Calculated properties

1. indium aluminum nitride (In2AlN3) (Cmc2_1, No. 36), carbon atom occupying a nitrogen lattice site, 8b (0.15, 0.18, 0.6): r²SCAN with HSE06 band edges number of unpaired electrons in the +1 charge state 2, number of unpaired electrons in the 0 charge state 1, number of unpaired electrons in the -1 charge state 0.00
2. BaZrO3 (R-3c), N on O's site: r²SCAN with HSE06 band edges (remark: further charges may be stable) number of unpaired electrons in the +3 charge state 2, number of unpaired electrons in the +2 charge state 1, number of unpaired electrons in the 0 charge state 1, number of unpaired electrons in the -1 charge state 0.00